PBE gives the cesium calcium mercury fluoride Cs$_{2}$CaHgF$_{6}$ (space group Fm-3m, no. 225) a unit cell volume (Z = 4) of 792.8 Å³.
PBE0 gives BeP$_{2}$O$_{6}$ (space group Ibam, no. 72) a unit cell volume of 436.7 Å³ and a number of formula units Z of 4.
r²SCAN predicts that CaTiGeO$_{5}$ (space group C2/c, no. 15) has a unit cell volume (32 atoms) of 386.9 Å³ and a volume per atom of 12.09 Å³.
r²SCAN+U gives the potassium cobalt palladium fluoride K$_{2}$CoPdF$_{6}$ (space group R32, no. 155) a unit cell volume (hexagonal axes, Z = 12) of 1727 Å³ and a volume per atom of 14.39 Å³.
PBEsol gives CoNi3GeSi3 (space group R3) a unit cell volume (hexagonal axes, 24 atoms) of 270.8 Å³ and a volume per atom of 11.28 Å³.
r²SCAN predicts that AgCuSn (space group F-43m) has a unit cell volume (Z = 4) of 229.7 Å³.
r²SCAN predicts that FeRhSb (space group F-43m) has a unit cell volume (12 atoms) of 220.8 Å³.
PET-MAD-S 1.6+D3(BJ) (machine-learned potential) predicts that the tin oxide SnO$_{2}$ (space group P6$_{2}$22, no. 180) has a unit cell volume (9 atoms) of 201.3 Å³.
MACE-MPA-0 (machine-learned potential) predicts that the yttrium silver selenide YAgSe$_{2}$ (space group P2/m, no. 10) has a unit cell volume (8 atoms) of 216.7 Å³ and a volume per atom of 27.09 Å³.
PET-OMat-S (machine-learned potential) gives TaSi$_{6}$C$_{7}$ (space group R3m, no. 160) a unit cell volume (hexagonal axes) of 462.8 Å³ and a number of atoms in the cell of 42.
r²SCAN-L predicts that the indium gallium aluminum arsenide InGa$_{2}$AlAs$_{4}$ (space group Amm2, no. 38) has a unit cell volume of 389.6 Å³, a number of formula units Z of 2 and a volume per atom of 24.35 Å³.
PBE gives the vanadium niobium carbide VNbC$_{2}$ (space group P-6, no. 174) a unit cell volume of 131.2 Å³, a number of formula units Z of 3 and a volume per atom of 10.93 Å³.
HSE06 gives Nb$_{5}$Sn intermetallic (space group Cmmm, no. 65) a unit cell volume (Z = 2) of 219.9 Å³.
r²SCAN+SOC predicts that NbZrInAl (space group P4mm) has a unit cell volume (4 atoms) of 76.93 Å³.
SevenNet-0 (machine-learned potential) predicts that Ca$_{2}$AuO$_{2}$Br (space group R-3m, no. 166) has a unit cell volume (hexagonal axes, 18 atoms) of 372.4 Å³.
PET-OMAD-S (machine-learned potential) gives the zirconium molybdenum oxide ZrMoO$_{4}$ (space group P2$_{1}$, no. 4) a unit cell volume (12 atoms) of 129.8 Å³.
PBE predicts that Li$_{2}$NiSn$_{2}$ intermetallic (space group I4$_{1}$/amd, no. 141) has a unit cell volume (20 atoms) of 366.8 Å³.
PBEsol predicts that In$_{2}$BAs$_{2}$Sb (space group Imm2, no. 44) has a unit cell volume (Z = 2) of 290.5 Å³.
SCAN gives NaLi2AcP2 (space group P-3m1) a unit cell volume (Z = 1) of 120.5 Å³.
r²SCAN gives B2 AgZn a unit cell volume (2 atoms) of 31.13 Å³.
WC gives the hafnium zirconium titanium oxide HfZrTi$_{2}$O$_{8}$ (space group Pm, no. 6) a unit cell volume (12 atoms) of 215.0 Å³ and a volume per atom of 17.92 Å³.
r²SCAN gives CeIrSiN (space group P4/nmm) a unit cell volume (8 atoms) of 128.7 Å³ and a volume per atom of 16.09 Å³.
r²SCAN gives BaSr$_{2}$Zn intermetallic (space group P4mm, no. 99) a unit cell volume of 177.4 Å³ and a number of formula units Z of 1.
N12 predicts that Sr$_{4}$Zn$_{2}$SbAsBi$_{2}$ (space group Cm, no. 8) has a unit cell volume (20 atoms) of 629.9 Å³ and a volume per atom of 31.50 Å³.
GAM predicts that the strontium iridium aluminum oxide SrIrAlO$_{6}$ (space group P-31c, no. 163) has a unit cell volume (Z = 2) of 244.6 Å³.
SevenNet-l3i5+D3(BJ) (machine-learned potential) predicts that the copper gallium aluminum oxide Cu$_{2}$GaAlO$_{4}$ (space group P-3m1, no. 164) has a unit cell volume of 84.04 Å³, a number of formula units Z of 1 and a volume per atom of 10.50 Å³.
LAK predicts that hawleyite (CdS) has a unit cell volume of 212.4 Å³ and a number of atoms in the cell of 8.
r²SCAN gives MnCo3 (space group R-3m) a unit cell volume (hexagonal axes, 12 atoms) of 138.7 Å³.
PBE gives cubic BP a unit cell volume (Z = 4) of 94.26 Å³.
rVV10 predicts that VSnS$_{3}$Se (space group P3m1, no. 156) has a unit cell volume (Z = 2) of 254.8 Å³.
r²SCAN gives β-In$_{2}$S$_{3}$ a unit cell volume (80 atoms) of 1925 Å³ and a volume per atom of 24.06 Å³.
r²SCAN predicts that the strontium tin germanide Sr$_{2}$SnGe$_{2}$ (space group P2/m, no. 10) has a unit cell volume (Z = 1) of 141.1 Å³.